First-principles data

Q: What does DFT-r2SCAN give for four-layer hexagonal barium ruthenium trioxide(10-10) surface (outermost layer 2 O, subsurface BaRu2 and, on the other side, outermost layer Ba2O2, subsurface 2 O)?
A: The mean surface energy γ is 1.08 J m-2 and the mean direction-averaged surface stress (tensile positive) is 0.1 N/m.

Q: What does r²SCAN+rVV10 give for Li3Ba2US6 (space group C2/m)?
A: The calculated electronic band gap is 1.5 eV.